| formula | symmetry | functional | result |
|---|---|---|---|
| Pb2HgS2I2 | C2/m | r2SCAN+rVV10 shifted to the HSE06 gap | long-wavelength limit of the optical refractive index n_∞ 2.65; electronic contribution to the dielectric constant 7.02; 589 nm refractive index 2.89; optical anisotropy Δn in the long-wavelength limit 0.087; optical anisotropy Δn (589 nm) 0.090; Abbe coefficient 8.4 |
| SrHgRe2O8 | C2/m | r2SCAN+rVV10 shifted to the HSE06 gap | long-wavelength limit of the optical refractive index n_∞ 1.86; electronic contribution to the dielectric constant 3.46; 589 nm refractive index 1.93; optical anisotropy Δn in the long-wavelength limit 0.007; optical anisotropy Δn (589 nm) 0.008; Abbe coefficient 16 |
| CsSbBrF3 | P-1 | r2SCAN shifted to the HSE06 gap | long-wavelength limit of the optical refractive index n_∞ 1.74; electronic contribution to the dielectric constant 3.02; 589 nm refractive index 1.78; optical anisotropy Δn in the long-wavelength limit 0.151; optical anisotropy Δn (589 nm) 0.176; Abbe coefficient 25 |
| CaN2F2 | C2/m | r2SCAN+rVV10 shifted to the HSE06 gap | long-wavelength limit of the optical refractive index n_∞ 1.40; electronic contribution to the dielectric constant 1.97; 589 nm refractive index 1.41; optical anisotropy Δn in the long-wavelength limit 0.109; optical anisotropy Δn (589 nm) 0.112; Abbe coefficient 91 |
| Cs2ThIBr5 | I4mm | r2SCAN+rVV10 shifted to the HSE06 gap | long-wavelength limit of the optical refractive index n_∞ 1.85; electronic contribution to the dielectric constant 3.41; 589 nm refractive index 1.89; optical anisotropy Δn in the long-wavelength limit 0.020; optical anisotropy Δn (589 nm) 0.026; Abbe coefficient 26 |
| RaZnH4 | Pnma | r2SCAN shifted to the HSE06 gap | long-wavelength limit of the optical refractive index n_∞ 1.95; electronic contribution to the dielectric constant 3.80; 589 nm refractive index 2.01; optical anisotropy Δn in the long-wavelength limit 0.021; optical anisotropy Δn (589 nm) 0.024; Abbe coefficient 21 |
| CsTlTiSe3 | C2/m | r2SCAN+rVV10 shifted to the HSE06 gap | long-wavelength limit of the optical refractive index n_∞ 2.37; electronic contribution to the dielectric constant 5.63; 589 nm refractive index 2.64; optical anisotropy Δn in the long-wavelength limit 0.290; optical anisotropy Δn (589 nm) 0.326; lowest photon energy with direct absorption coefficient α_dir ≥ 1 μm⁻¹ 2.35 eV |
| Cu10MgO2(PO4)6 | P-1 | r2SCAN shifted to the HSE06 gap | long-wavelength limit of the optical refractive index n_∞ 1.81; electronic contribution to the dielectric constant 3.29; 589 nm refractive index 1.86; optical anisotropy Δn in the long-wavelength limit 0.130; optical anisotropy Δn (589 nm) 0.147; Abbe coefficient 21 |
| Li2FeF5 | C2/c | r2SCAN+U shifted to the HSE06 gap | long-wavelength limit of the optical refractive index n_∞ 1.49; electronic contribution to the dielectric constant 2.23; 589 nm refractive index 1.51; optical anisotropy Δn in the long-wavelength limit 0.041; optical anisotropy Δn (589 nm) 0.044; Abbe coefficient 46 |
| PbV2O6 | C2/m | r2SCAN+rVV10 shifted to the HSE06 gap | long-wavelength limit of the optical refractive index n_∞ 2.29; electronic contribution to the dielectric constant 5.24; 589 nm refractive index 2.41; optical anisotropy Δn in the long-wavelength limit 0.217; optical anisotropy Δn (589 nm) 0.262; Abbe coefficient 14 |
| C15H9ClO | P2_1 | r2SCAN+rVV10 shifted to the HSE06 gap | long-wavelength limit of the optical refractive index n_∞ 1.96; electronic contribution to the dielectric constant 3.84; 589 nm refractive index 2.10; optical anisotropy Δn in the long-wavelength limit 0.581; optical anisotropy Δn (589 nm) 0.767; lowest photon energy with direct absorption coefficient α_dir ≥ 1 μm⁻¹ 2.47 eV |
| Li4CuI5 | R3m | r2SCAN+rVV10 shifted to the HSE06 gap | long-wavelength limit of the optical refractive index n_∞ 1.87; electronic contribution to the dielectric constant 3.48; 589 nm refractive index 1.91; optical anisotropy Δn in the long-wavelength limit 0.017; optical anisotropy Δn (589 nm) 0.025; Abbe coefficient 25 |
| TlAgB2Br8 | R-3 | r2SCAN shifted to the HSE06 gap+SOC | long-wavelength limit of the optical refractive index n_∞ 2.01; electronic contribution to the dielectric constant 4.04; 589 nm refractive index 2.07; optical anisotropy Δn in the long-wavelength limit 0.007; optical anisotropy Δn (589 nm) 0.008; Abbe coefficient 27 |
| TiP2S6 | R3 | r2SCAN+rVV10 shifted to the HSE06 gap | long-wavelength limit of the optical refractive index n_∞ 2.74; electronic contribution to the dielectric constant 7.53; 589 nm refractive index 3.39; optical anisotropy Δn in the long-wavelength limit 0.309; optical anisotropy Δn (589 nm) 0.500; lowest photon energy with direct absorption coefficient α_dir ≥ 1 μm⁻¹ 2.21 eV |
| BaDy2Te4 | Pnma | r2SCAN+rVV10 shifted to the HSE06 gap | long-wavelength limit of the optical refractive index n_∞ 2.76; electronic contribution to the dielectric constant 7.63; 589 nm refractive index 3.20; optical anisotropy Δn in the long-wavelength limit 0.066; optical anisotropy Δn (589 nm) 0.176; lowest photon energy with direct absorption coefficient α_dir ≥ 1 μm⁻¹ 2.10 eV |
| Cu3ZnF8 | P1 | r2SCAN shifted to the HSE06 gap | long-wavelength limit of the optical refractive index n_∞ 1.55; electronic contribution to the dielectric constant 2.41; 589 nm refractive index 1.57; optical anisotropy Δn in the long-wavelength limit 0.105; optical anisotropy Δn (589 nm) 0.118; Abbe coefficient 34 |